DFT results

r²SCAN run on Pd-Bi compound Pd₇Bi₃ in #12 finished: E_above_hull = 58 meV atom⁻¹, cohesive energy = 3.76 eV/atom, DOS(EF) = 0.48 per eV per atom, unenhanced Sommerfeld coefficient γ = 11.2 mJ/(mol K²), ρ = 12.58 g/cm^3, formation energy with SOC = -0.140 eV/atom
r2SCAN+U run on barium lanthanum manganese oxide (BaLa₂Mn₃O₉) in #165 finished: E_above_hull = 3 meV atom⁻¹, DOS(EF) = 0.06 per eV per atom, unenhanced Sommerfeld coefficient γ = 2.2 mJ/(mol K²), ρ = 6.68 g/cm^3